| formula | symmetry | theory | plasma energy [eV] | root-mean-square Fermi velocity [×10⁵ m/s] | electrical resistivity times electron MFP [×10⁻¹⁶ Ω m²] | lowest free-carrier plasma energy [eV] | maximum plasma frequency [eV] | figure of merit ρλ along the optimal transport axis [×10⁻¹⁶ Ω m²] |
|---|---|---|---|---|---|---|---|---|
| NP2Ru2Sr2 | #12 | r²SCAN | 3.13 | 4.02 | 21.6 | 1.84 | 3.66 | 15.7 |
| Ba3Pd7Pt2 | #166 | r²SCAN | 1.77 | 1.87 | 39.2 | 1.64 | 2.00 | 24.5 |
| Hf3ZrMn8 | R3m | r²SCAN | 2.09 | 2.14 | 26.0 | 2.09 | 2.11 | 25.9 |
| ZrZn2Al5 | I4/mmm | r²SCAN | 4.70 | 5.72 | 13.9 | 4.48 | 5.10 | 11.3 |
| Al7Au2La3 | #166 | r²SCAN | 3.64 | 4.89 | 20.5 | 3.07 | 3.90 | 17.8 |
| IrNi8 | #139 | r²SCAN | 5.58 | 3.70 | 8.01 | 5.40 | 5.66 | 7.77 |
| Y4Pd3Sn | Pmm2 | r²SCAN | 3.29 | 3.64 | 18.5 | 1.83 | 4.06 | 12.0 |
| Ga7La2Rh | #115 | r²SCAN | 3.25 | 4.67 | 23.4 | 2.41 | 3.60 | 19.4 |